Task: estimate the r²SCAN result for B2GdNa3O6 [P2_1/c].
Answer: Curie Weiss temperature 0.062 K

Q: What does r²SCAN give for K2ReF8 [Pnma]?
A: The Curie Weiss temperature is -1.4 K.